Computed values

orthorhombic TiGaAl (space group Cmcm, no. 63); r²SCAN; mean atoms-in-molecules (AIM) charge on Ti: 1.06 e; mean atoms-in-molecules (AIM) charge on Ga: -0.94 e; mean atoms-in-molecules (AIM) charge on Al: -0.12 e
Sc3ZrSn2 (space group P-4m2); r²SCAN; Sn 5p electron count per atom (filled states): 3.4; tin 5p band centre (filled states only, Fermi level at zero): -2.25 eV
rhombohedral TiAlN2 (space group R-3m, no. 166), (11-20) face, 8.7 Å thick film; TM (remark: doubtful: it includes the strain energy of another functional's geometry); surface energy γ: 3.28 J m-2
monoclinic C13H12F2N2O4 (space group Pc, no. 7); r2SCAN+rVV10 shifted to the HSE06 gap; direct absorption edge (α = 1 μm⁻¹): 4.45 eV; computed absorption edge offset above Eg: 0.40 eV; direct absorption edge (α = 10 μm⁻¹): 4.64 eV; α_direct at λ = 589 nm: 0.00 per μm; ideal PCE at 0.5 μm absorber thickness (direct transitions only): 0.0 %
triclinic Na2Ni2NpSe4 (space group P-1, no. 2); r²SCAN; electron effective mass m*: 2.50 m0
monoclinic Li2Cu2TeO6 (space group C2/m, no. 12), (001) face, outermost layer a half-occupied layer of Li, subsurface 2 O, pattern: 1 of 2 that end so, from the bulk band edges; HSE; surface ionization energy: 5.59 eV
ordered zinc-blende SiGe, Br diffusing interstitially, +1 charge state; RPA+ on r2SCAN's orbitals (remark: At the highest saddle the closed shell isn't the lowest electronic state; r2SCAN's gap at that k-point is only 0.34 eV in one structure, and the RPA is unsure at small gaps; not checked against measurements); three-dimensional diffusion barrier: 1.81 eV
Ga-1212 Sr2EuCu2GaO7; r2SCAN+U; magnetic moment: 0.46 Bohr magnetons per atom